{"compound": "BaMgH4", "space_group": "Cmcm", "system": "Bi substituting for Mg, 1 in 8", "method": "mBEEF", "remark": "doubtful: it includes the strain energy of another functional's geometry", "substitutional energy [eV]": 3.87}
{"compound": "ZnSnSbBi", "space_group": "No. 160", "method": "PET-OMat-S (machine-learned potential)", "remark": "metallic, and in good metals electrons carry most of the heat; the lattice part leaves out scattering by electrons, so may be too high", "lowest zone-centre optic mode frequency (negative when imaginary) [cm⁻¹]": 24.43, "directionally averaged lattice thermal conductivity κ_L at 300 K [W/(m K)]": 4.370, "in-plane (⊥ c) lattice thermal conductivity at 300 K [W/(m K)]": 4.835, "κ_L,c(300 K) [W/(m K)]": 3.440, "direction-averaged lattice contribution to the thermal conductivity at 300 K with every element isotopically pure [W/(m K)]": 4.407}
{"compound": "K6(XeO6)(O2)", "space_group": "No. 2", "method": "DFT-r2SCAN", "G-modulus [GPa]": 18, "modulus of elasticity [GPa]": 46}
{"compound": "RbPtAg", "space_group": "No. 7", "method": "DFT-r2SCAN", "remark": "with spin-orbit coupling", "signed distance to the hull of all other phases (positive above) [meV atom⁻¹]": 59}
{"compound": "SrPt4P6", "space_group": "No. 15", "method": "HSE06 + spin-orbit coupling", "Seebeck coefficient S (undoped, DOS scattering, 600 K) [μV/K]": -617, "Seebeck coefficient S (undoped, DOS scattering, 900 K) [μV/K]": -424}
{"compound": "CaBi2O5", "space_group": "No. 61", "method": "DFT-r2SCAN", "formation enthalpy [eV/atom]": -1.67}
{"compound": "α-La2W2O9", "system": "La interstitial", "method": "DFT-HSE06", "(+3/+2) level relative to the valence band maximum [eV]": 3.38, "(+3/+2) level's depth below the conduction band minimum [eV]": 1.11}
{"compound": "LaIn3Bi2", "space_group": "No. 15", "method": "r²SCAN+rVV10", "real part ε_1 of the complex permittivity for 633 nm light": -16, "imaginary relative permittivity (2nk) at 633 nm": 26}
{"compound": "Cs2PS5", "space_group": "No. 2", "method": "r²SCAN+rVV10 shifted to the HSE06 gap", "refractive index at 589 nm in a direction 46° from the b axis": 2.00, "refractive index at 589 nm for light polarized at 38° to a": 2.06, "n(589 nm) at 17° from c": 2.25}
{"compound": "TiMoC2", "space_group": "No. 166", "system": "dilute H dopant", "method": "DFT-PBEsol", "E_sol(H_C) [eV]": -0.99, "ΔH_sol(H on C site) at saturation [eV]": -0.61, "misfit volume of substitutional hydrogen on the carbon sublattice [Å3]": -0.4}
{"compound": "YCoAg", "space_group": "No. 63", "method": "DFT-r2SCAN", "electric field gradient (EFG) V_zz at silver nuclei [×10²¹ V/m²]": -2.13, "Ag quadrupolar asymmetry parameter η_Q": 0.60}
{"compound": "CaSc3Pd8", "space_group": "No. 160", "method": "DFT-r2SCAN", "mean interband ε″ (800–2500 nm)": 46}